First-principles data

DFT-r2SCAN run on FePt3 (space group I4/mmm) finished: Fe-3d N(E_F) per eV per Fe atom = 0.47, Pt-5d N(E_F) per eV per Pt atom = 0.77
DFT-r2SCAN run on Ni1 Pt1 (space group P1) finished: Ni-3d N(E_F) per eV per Ni atom = 0.95, Pt-5d N(E_F) per eV per Pt atom = 0.57
r²SCAN+rVV10 run on Sr2AgTe3 (space group Cmcm) finished: Ag-4d N(E_F) per eV per Ag atom = 0.30, Sr-4d N(E_F) per eV per Sr atom = 0.18, Te-5s N(E_F) per eV per Te atom = 0.009, Te-5p N(E_F) per eV per Te atom = 1.01
DFT-r2SCAN run on Ir1 O6 Sc1 Sr1 (space group P312) finished: Sr-4d N(E_F) per eV per Sr atom = 0.067, Sc-3d N(E_F) per eV per Sc atom = 0.063, Ir-5d N(E_F) per eV per Ir atom = 1.55, O-2p N(E_F) per eV per O atom = 0.47